First-principles data

According to AM05, CoGa2O4 (space group #74) (remark: in its own antiferromagnetic order) has a magnetic moment of 0.00 μB/atom.
According to r²SCAN, V4AlSe8 (space group #216) has a magnetic moment of 0.39 μB/atom.
At the r²SCAN level, V5Ge3 (space group #193) (+1.5% biaxial strain in the (0001) plane) (remark: doubtful) shows a magnetic moment of 0.32 μB/atom.
At the r2SCAN+rVV10 level, FeTaSe4 (space group #31) shows a magnetic moment of 0.00 μB/atom.
At the HSE level, LaEuAg2Cu2Ge4 (space group C222) (on the lattice of SrEuAg2Cu2Ge4) shows a magnetic moment of 0.70 μB/atom.
At the r²SCAN level, LaSc3HfGeN3 (space group #63) (remark: the magnetic order is undecided) shows a magnetic moment of 0.04 μB/atom.
At the r²SCAN level, NiTi2V2N3 (space group #194) shows a magnetic moment of 0.00 μB/atom.
According to r²SCAN, NpRu2Si2 (space group #139) has a magnetic moment of 0.76 μB/atom.
According to r²SCAN, Mn7Si12 (space group #98) (remark: the magnetic order is undecided) has a magnetic moment of 0.00 μB/atom.
At the r2SCAN+rVV10 level, YFe2Si2 (space group #139) shows a magnetic moment of 1.00 μB/atom.
At the r2SCAN+rVV10 level, Rb2AgU3S8 (space group #8) shows a magnetic moment of 0.36 μB/atom.
According to r²SCAN, Ti5FeRh4 (space group #123) has a magnetic moment of 0.01 μB/atom.
According to r²SCAN, YMo2Fe2 (space group I4/mmm) has a magnetic moment of 0.00 μB/atom.
According to HSE, the BaTiNiAs2(100) surface (space group #119) (10.0 Å film) has a magnetic moment of 0.11 μB/atom.
According to HSE, BeGa2GeN4 (space group #31) has a magnetic moment of 0.00 μB/atom.
According to r²SCAN, Zr2TiGa2 (space group #127) has a magnetic moment of 0.00 μB/atom.
According to r²SCAN, LiSc5Cd6 (space group Immm) has a magnetic moment of 0.00 μB/atom.
According to r2SCAN+rVV10, Li5Cu2Ge2 (space group #164) has a magnetic moment of 0.00 μB/atom.
At the r²SCAN level, Sc5Co4Pb (space group #123) shows a magnetic moment of 0.14 μB/atom.
According to r2SCAN+U, LiMoF6 (space group #12) has a magnetic moment of 0.12 μB/atom.
According to r2SCAN+U, CaLaPuO6 (space group #163) has a magnetic moment of 0.00 μB/atom.
According to r2SCAN+rVV10, CrFe3As3 (space group #8) has a magnetic moment of 1.58 μB/atom.
According to r²SCAN, Ba8Al16O31 (space group #1) has a magnetic moment of 0.00 μB/atom.
According to r2SCAN+rVV10, TaSeS (space group #160) has a magnetic moment of 0.23 μB/atom.